Pd5Bi (space group C2/m)
functional: r2SCAN
net magnetic moment: 0.00 μB per formula unit

FeO (space group Fm-3m)
functional: PBE
remark: other calculations of this phase find no net moment
net magnetic moment: 4.0 μB per formula unit

Ca2TiMnO6 (space group P4/mmm)
functional: r2SCAN
remark: not the ground state
net magnetic moment: 3.01 μB per formula unit

Eu(OH)2·H2O (space group Pmc21)
functional: PBE
net magnetic moment: 6.97 μB per formula unit

Co15Al4 (space group P4/mmm)
functional: PBEsol
remark: another spin order may be lower
net magnetic moment: 20.79 μB per formula unit

Mg3Fe2Ga4Te12 (space group I-42m)
functional: r2SCAN+rVV10
net magnetic moment: 0.00 μB per formula unit

ZrCo5NiSi6 (space group Cmm2)
functional: LAK
remark: doubtful: the run may have ended in a false, metastable or unconverged electronic or spin state; another spin order may be lower
net magnetic moment: 5.19 μB per formula unit

NaMg4V3O12 (space group I-42d)
functional: r2SCAN
net magnetic moment: 0.00 μB per formula unit